Q: What does full matrix elements in PBEsol, on HSE06's bands give for zinc-blende aluminium phosphide?
A: The full-matrix-element hole mobility is 100 cm²/Vs.